Simulation summary

## Y2SnTe4 (C2/m)
r2SCAN+rVV10 results
remark: without LO-TO splitting
highest zone-center phonon frequency: 181 cm-1

## BaP3 (C2/m)
DFT-r2SCAN results
calculated smallest direct gap: 0.956 eV

## Ge₇SnTe₈ (R3m, #160)
r2SCAN+rVV10 results
calculated band gap: 0.37 eV

## ZnGa2Te4 (I-4), temperature: 300
Boltzmann equation in PET-MAD, on a structure that the potential relaxed and DFT didn't results
share of the lattice thermal conductivity that is tunnelling between modes at 300 K by the Boltzmann equation in a learned potential: 1.00 %
share of the heat-carrying phonons' scattering that is by four-phonon collisions at 300 K by the Boltzmann equation in a learned potential: 7.0 %
free path beyond which half of the heat is carried at 300 K by the Boltzmann equation in a learned potential: 101.5 nm
lattice thermal conductivity along a at 300 K by the Boltzmann equation in a learned potential: 5.80 W/(m K)
lattice thermal conductivity along b at 300 K by the Boltzmann equation in a learned potential: 5.80 W/(m K)
lattice thermal conductivity along c at 300 K by the Boltzmann equation in a learned potential: 6.79 W/(m K)